First-principles data

According to r2SCAN+rVV10, FeNb3Te6 [#182] has a unit cell volume of 491.0 Å³ and a number of atoms in the cell of 20.

According to hybrid DFT (HSE06), wurtzite OZn [#186] has a unit cell volume of 47.76 Å³ and a number of atoms in the cell of 4.

According to GFN1-xTB (tight binding), β-AgI [P63mc] has a unit cell volume of 143.9 Å³ and a number of atoms in the cell of 4.

According to vdW-DF-C09, CaSnSr [#62] has a unit cell volume of 404.8 Å³, a number of atoms in the cell of 12 and a volume per atom of 33.73 Å³.

According to PET-OMAD-S (machine-learned potential), sulvanite Cu3NbTe4 [#215] has a unit cell volume of 202.4 Å³ and a number of formula units Z of 1.

At the DFT (r2SCAN) level, ScTi5N3 [Pmn21] shows a unit cell volume (18 atoms) of 229.5 Å³.

According to GAM, Ge2PtTi2 [#127] has a unit cell volume of 156.0 Å³, a number of atoms in the cell of 10 and a volume per atom of 15.60 Å³.

According to SevenNet-0 (machine-learned potential), AlCu2Y3 [#123] has a unit cell volume of 132.3 Å³, a number of atoms in the cell of 6 and a volume per atom of 22.05 Å³.

At the DFT (r2SCAN) level, NaCl-type HgS shows a unit cell volume (Z = 4) of 168.2 Å³.

According to DFT (r2SCAN), CoGa4RhSc2 [#38] has a unit cell volume (Z = 2) of 255.2 Å³ and a volume per atom of 15.95 Å³.

At the BEEF-vdW level, Ca2O7SrZr2 [#139] shows a unit cell volume (24 atoms) of 354.4 Å³.

At the DFT (r2SCAN) level, Sc3InAlN5 [R3m] shows a unit cell volume (hexagonal axes, 30 atoms) of 330.3 Å³.